Calculated properties

Crystal  Space group  System  Functional  Remark  Result  experimental value
Sn4CaSr3O12  Pm, monoclinic  -  HSE06  -  computed band gap 3.7 eV  -
ScRu6Ga5  Immm  -  r²SCAN  -  electrons per atom (filled shells, Ga 4p) 2.1; band centre from the Fermi level (filled shells, Ga 4p) -3.60 eV  -
K3Cs3GeI8  R-3m, rhombohedral  -  r²SCAN+rVV10  -  electrons per atom (filled shells, Cs 5p) 6.0; band centre from the valence band top (filled shells, Cs 5p) -7.56 eV; electrons per atom (filled shells, K 3p) 6.0; band centre from the valence band top (filled shells, K 3p) -12.82 eV; electrons per atom (filled shells, Ge 4s) 2.0; band centre from the valence band top (filled shells, Ge 4s) -6.07 eV  -
monoclinic Y2O3  C2/m, monoclinic  Zr_{Y}, site 4i at 0.47 0 0.19  r²SCAN with HSE06 band edges  further charges may be stable  emission width at 300 K (hole capture at charge 0) 0.68 eV  -
L12 Ni3Ge  Pm-3m  -  r²SCAN  -  field gradient Vzz (Ni) -5.02 ×10²¹ V/m²; field gradient's asymmetry (Ni) 0.00; quadrupole coupling size (Ni) 19.7 MHz; highest NQR line (Ni) 9.83 MHz; field gradient Vzz (Ge) 0.00 ×10²¹ V/m²  -
Ba2Ag4ZnGa3  P-4m2  -  r²SCAN  -  reflectance (450 nm) 64 %; reflectance (550 nm) 69 %; reflectance (633 nm) 67 %; reflectance (650 nm) 68 %  -
CuBO2  I-42d, tetragonal  Si_{B}, in the growth that favours it most  r²SCAN with HSE06 band edges  further charges may be stable  formation energy with Fermi level at valence band top (charge +1) 0.28 eV; formation energy with Fermi level at valence band top (charge -1) 5.77 eV  -
BiVO3  P21/c  -  HSE06  -  electronic permittivity 6.48; refractive index 2.55; birefringence 0.058; reflectance below the gap 0.190; electronic polarisability 9.27 Å³ per formula unit  -
Gd2Zn6Ge3  P-62m  (10-10) surface, ending in Ge over Gd  r²SCAN  -  outer atoms move out from slab middle (Ge) 0.04 Å  -
RuCaSr2O6  Fm-3m, cubic  -  r²SCAN  -  mean spins with what they induce (Ru) 1.98 μB  -
VNbB4  P6/mmm, hexagonal  -  r²SCAN  -  bulk modulus 295 GPa  -
Ca3MgAg  P21/m  -  r²SCAN  -  width of hyperbolic range 0.00 eV; mean interband ε2 from 800 to 2500 nm 34  -
Sc6As3Se2S  C2/m, monoclinic  -  r²SCAN  -  elastic constant (C44) 85.0 GPa; elastic constant (C55) 52.6 GPa; elastic constant (C66) 49.9 GPa; elastic constant (C15) 16.8 GPa; elastic constant (C25) -7.8 GPa; elastic constant (C35) -5.5 GPa  -
YRbS2  R-3m, rhombohedral  -  r²SCAN+rVV10  -  mean Bader charge (Rb) 0.80 e; mean Bader charge (Y) 2.04 e; mean Bader charge (S) -1.42 e  -
Ga2ZnSe3S  P1, triclinic  -  HSE06  -  computed band gap 2.7 eV  -
Y4P3Sb  Cmmm  on the lattice of Y4As3Sb  r²SCAN  -  lowest optical phonon at the zone centre (negative if imaginary) 85.90 cm⁻¹  -
ZrAgRbBr6  P-31c, trigonal  -  r²SCAN+rVV10  -  mean Bader basin volume (Rb) 29.5 Å³; mean Bader basin volume (Ag) 20.4 Å³; mean Bader basin volume (Zr) 12.8 Å³; mean Bader basin volume (Br) 40.5 Å³  -
Zn2PbO3  Immm, orthorhombic  -  GGA-PBEsol  -  computed band gap 1.6 eV  -
PaSe5  Cmcm, orthorhombic  -  r²SCAN+rVV10  -  reflectance (450 nm) 35 %; reflectance (550 nm) 30 %; reflectance (633 nm) 29 %; reflectance (650 nm) 29 %  -
CaSrTl2Cl6  R3, rhombohedral  -  r²SCAN+rVV10  -  electron mass (in the ab plane) 1.2 m_e; electron mass (along c) 0.70 m_e  -
Al7YN8  Cm, monoclinic  Al_{N}, site 2a at 0.7 0 0.01  HSE06  -  transition level above valence band (0/-1) 3.02 eV; transition level below conduction band (0/-1) 1.51 eV; transition level above valence band (-1/-2) 3.51 eV; transition level below conduction band (-1/-2) 1.02 eV  -
Cu2SiSe3  Cc  N on Se's site, site 4a at 0.39 0.08 0.14, in the growth that favours it most  r²SCAN with HSE06 band edges  -  formation energy with Fermi level in mid gap 1.85 eV  -
MgSiO3 post-perovskite  Cmcm  +3.38% shear strain between [010] and [100]  GGA-PBEsol  -  lowest optical phonon at the zone centre (negative if imaginary) 200.4 cm⁻¹  -
Nb4TlO5F  P4/mmm, tetragonal  -  r²SCAN  -  magnetic moment 0.0 μB/atom  -
PtBaGe  Pnma, orthorhombic  -  r²SCAN  -  states at the Fermi level per eV per atom of its element (Ba 5d) 0.17; states at the Fermi level per eV per atom of its element (Pt 5d) 0.14; states at the Fermi level per eV per atom of its element (Ge 4s) 0.014; states at the Fermi level per eV per atom of its element (Ge 4p) 0.30  -
InNi4Ca2As3  P-4m2, tetragonal  -  r²SCAN  -  electrons per atom (filled shells, Ni 3d) 9.0; band centre from the Fermi level (filled shells, Ni 3d) -1.88 eV; electrons per atom (filled shells, In 5s) 1.3; band centre from the Fermi level (filled shells, In 5s) -6.13 eV; electrons per atom (filled shells, In 5p) 2.4; electrons per atom (filled shells, As 4s) 1.7  -
AlB2-type HfB2  P6/mmm  -  r²SCAN  -  mean linear thermal expansion (100 K) 1.8 ppm/K; mean linear thermal expansion (200 K) 3.6 ppm/K; mean linear thermal expansion (300 K) 5.0 ppm/K; mean linear thermal expansion (400 K) 5.9 ppm/K; mean linear thermal expansion (500 K) 6.4 ppm/K; mean linear thermal expansion (700 K) 6.9 ppm/K  linear thermal expansion coefficient 6.3 10⁻⁶/K (hexagonal)
Na2GeP2  Ibam, orthorhombic  -  r²SCAN  -  field gradient Vzz (Na) -1.46 ×10²¹ V/m²; field gradient's asymmetry (Na) 0.99; quadrupole coupling size (Na) 3.66 MHz; highest NQR line (Na) 2.11 MHz; field gradient Vzz (Ge) -1.46 ×10²¹ V/m²; field gradient's asymmetry (Ge) 0.93  -
Sr2Bi2O7  Imma  -1% biaxial strain in the (010) plane  GGA-PBEsol  -  lowest optical phonon at the zone centre (negative if imaginary) 33.13 cm⁻¹  -
MgGaF5  C2221  -  r²SCAN  -  gap slope with pressure 63.7 meV/GPa; computed gap slope with log volume -5.63 eV; computed least direct gap slope with log volume -6.11 eV; hydrostatic bulk modulus 88.4 GPa  -
perovskite TaSrO2N  I4/mcm, tetragonal  electron transport  r²SCAN+SOC  The undoped crystal's own electrons and holes change the coefficient by 10 μV/K or more up to 10¹⁸ per cm³ at 900 K, and the second set's often at heavier doping and lower temperature too. Those values hang on the gap, and on giving electrons and holes the same relaxation time. r2SCAN usually makes a gap too narrow. HSE06 gives these bands a gap of 1.94 eV  highest power factor over relaxation time (with a coefficient of at least 100 microvolt per K, 300 K) 23 ×10¹⁰ W/(m K² s)  -
TiSi2 (021) (Cmcm)/Si (110) Schottky contact  -  -  r²SCAN+rVV10 with HSE06 band edges  this method failed a lab check: a barrier's change between two metals on one substrate  electron barrier 0.408 eV; hole barrier 0.708 eV  TiSi2 on Si: Schottky barrier for electrons 0.6 eV, Schottky barrier for holes 0.49 eV (p-type)